First-principles data

LDA gives In4P2AsSb (P-4m2) a unit cell volume of 218.0 Å³ and a number of atoms in the cell of 8.